r²SCAN run on tetragonal Re8CuAl5 (P4/nmm) finished: cell volume V = 391.2 Å³, number of atoms in the cell = 28
HSE run on orthorhombic Zn3ScS4 (Cmmm) finished: conventional cell volume = 274.0 Å³, number of formula units Z = 2
HSE run on MgHfAu2 (Fm-3m) finished: volume of the unit cell = 295.8 Å³, number of atoms in the cell = 16
SevenNet-l3i5 (machine-learned potential) run on tetragonal CaRuNiGa2 (I-4m2) finished: unit cell volume = 181.4 Å³, number of atoms in the cell = 10
GGA-PBEsol run on tetragonal NiPd3Si4 (I4mm) finished: cell volume V (16 atoms) = 213.8 Å³
PET-MAD-S 1.6+D3(BJ) (machine-learned potential) run on monoclinic TiBr4 (C2/c) finished: unit cell volume (Z = 4) = 590.8 Å³
PET-MAD-S 1.6 (machine-learned potential) run on HfRu2N3 (P-3m1) finished: cell volume V (6 atoms) = 60.92 Å³
optB88-vdW run on rhombohedral Au3TaSeTe3 (R3m) finished: unit cell volume (hexagonal axes) = 739.3 Å³, number of atoms in the cell = 24